When CaZn3Al4 [P4/mmm] is calculated with DFT (r2SCAN) (remark: metallic, and in good metals electrons carry most of the heat), the Wiedemann–Franz electronic thermal conductivity at 300 K is 71 W/m·K, the ratio of bulk to shear moduli (K/G) is 1.66, the longitudinal speed of sound is 5.77 km/s, the shear sound velocity is 3.34 km/s, the vm is 3.70 km/s, the T_Debye is 418 K and the theoretical minimum κL is 0.99 W/m·K.